First-principles data

Compound & Space group & Method & Remark & Result \\
\hline
monoclinic TaNb$_{2}$Cu$_{2}$Al$_{7}$ & Cm & vdW-DF3-opt1 & - & unit cell volume (Z = 2) 366.3 Å³ \\
B20 ReSi & - & MS2 & - & unit cell volume 107.2 Å³; number of formula units Z 4 \\
Pr2TiAlO6 & R-3 & MACE-MPA-0 (machine-learned potential) & - & unit cell volume (hexagonal axes, 30 atoms) 348.5 Å³ \\
1201-type TlSr$_{2}$CuO$_{5}$ & - & r2SCAN+rVV10 & - & unit cell volume (Z = 1) 120.6 Å³; volume per atom 13.40 Å³ \\
Al3Ta3N8 & R-3m & GGA-PBE & - & unit cell volume (hexagonal axes) 464.0 Å³; number of formula units Z 3 \\
orthorhombic BiSbS$_{3}$ & Pnma & HSE06+D3 & - & unit cell volume 465.8 Å³; number of atoms in the cell 20; volume per atom 23.29 Å³ \\
rhombohedral LiCdInS$_{2}$ & R3m & GGA-PBEsol & - & unit cell volume (hexagonal axes) 321.3 Å³; number of formula units Z 3 \\
orthorhombic Hf$_{4}$SeS & Amm2 & PET-OMat-S (machine-learned potential) & - & unit cell volume 243.4 Å³; number of atoms in the cell 12 \\
tetragonal YNi$_{4}$Zn$_{8}$ & I4/mmm & GGA-PBE & - & unit cell volume 369.7 Å³; number of atoms in the cell 26 \\
Ga4GeSb2Te & Cm & r²SCAN & - & unit cell volume (48 atoms) 1339 Å³ \\
scheelite-type LuPO$_{4}$ & - & r²SCAN & - & unit cell volume (Z = 4) 249.6 Å³ \\
C6H9N3O5S & Cc & r2SCAN+rVV10 & - & unit cell volume 921.6 Å³; number of atoms in the cell 96 \\
rhombohedral C$_{3}$H$_{12}$AlN & R3m & rVV10 & doubtful & unit cell volume (hexagonal axes, 51 atoms) 469.2 Å³; volume per atom 9.199 Å³ \\
orthorhombic SrRu$_{4}$Si$_{2}$ & Cmmm & r²SCAN & - & unit cell volume (Z = 2) 228.6 Å³; volume per atom 16.33 Å³ \\
tetragonal HoAs$_{2}$O$_{4}$I & P4/mmm & MACE-MPA-0 (machine-learned potential) & - & unit cell volume (Z = 1) 120.6 Å³; volume per atom 15.07 Å³ \\
cubic CO$_{2}$ & Fm$\bar{3}$m & GGA-PBE & - & unit cell volume (Z = 4) 90.79 Å³; volume per atom 7.566 Å³ \\